DFT results

cobalt(II) fluorosulfate (space group P-3, #147)
functional: r2SCAN+U+rVV10 and HSE06
static dielectric constant: 4.0

SrMgCo(PO<sub>4</sub>)<sub>2</sub> (space group P-1, #2)
functional: r2SCAN+U and HSE06
static dielectric constant: 8.6